YS₂ [#12], electrons as charge carriers
functional: r²SCAN + spin-orbit coupling
Seebeck coefficient S at T = 300 K and doping concentration 1e+18 cm⁻³: -425 uV/K
Seebeck coefficient S at T = 300 K and doping concentration 1e+19 cm⁻³: -233 uV/K
Seebeck coefficient S at T = 300 K and doping concentration 1e+20 cm⁻³: -83 uV/K
Seebeck coefficient S at T = 300 K and doping concentration 1e+21 cm⁻³: -52 uV/K